According to r2SCAN meta-GGA, Nb4AlC2S (space group P-6m2) has a hyperbolic bandwidth of 0.09 eV and an interband ε2 averaged over 800–2500 nm of 44.